{"formula": "MgGa2SnAs4", "sg": "I-42m", "case": "(102) surface", "xc": "r2SCAN", "remark": "on (102), with the saddle 0.17 eV below the gas", "r2SCAN NH3(g) dissociative chemisorption barrier [eV]": 0.00}
{"formula": "Nd-Ni-Ga compound Nd4Ni3Ga", "sg": "Pmm2, orthorhombic", "case": "(001) facet", "xc": "r2SCAN", "remark": "on the first side of (001), with the saddle 0.09 eV below the gas", "r2SCAN NH3(g) dissociative chemisorption barrier [eV]": 0.00}